Ti3FeC in Cmcm | r2SCAN | shortest Ti–C distance: 2.11 Å | shortest Ti–Fe distance: 2.56 Å
Sr2RhPt3As4 in P-4m2 | r2SCAN | width of the energy range where the principal components of Re ε differ in sign: 0.00 eV | average interband dielectric loss factor ε″ over the 800–2500 nm band: 27
La6C2NF3 in C2/m | r2SCAN | mean atomic volume: 19.2 Å^3/atom
CrNiPd3 in C2/c | r2SCAN | worst-axis ρ0λ: 23.9 ×10⁻¹⁶ Ω m²